- CaGaAs (Pnma): r2SCAN Re(ε) at 633 nm 20, Im(ε) at 633 nm 13